Calculated properties

Within r2SCAN, SrK6Si4O12 (No. 12) is found to have a Wulff-averaged surface energy of 0.41 J/m^2, an area fraction of the dominant facet family in the Wulff shape of 35 %, a flatness of the minimum-surface-energy crystal shape of 1.06, an equilibrium crystal shape (ECS) elongation of 2.51, an equilibrium crystal shape (ECS) sphericity Ψ of 0.79 and a formation energy E_f of 5 nm NPs of -2.598 eV atom⁻¹.
SnHfO4 (No. 13) was studied in r2SCAN, where its Wulff-averaged surface energy equals 1.49 J/m^2, its area fraction of the dominant facet family in the Wulff shape equals 29 %, its flatness of the minimum-surface-energy crystal shape equals 1.06, its equilibrium crystal shape (ECS) elongation equals 1.093, its equilibrium crystal shape (ECS) sphericity Ψ equals 0.94 and its formation energy E_f of 5 nm NPs equals -2.676 eV atom⁻¹.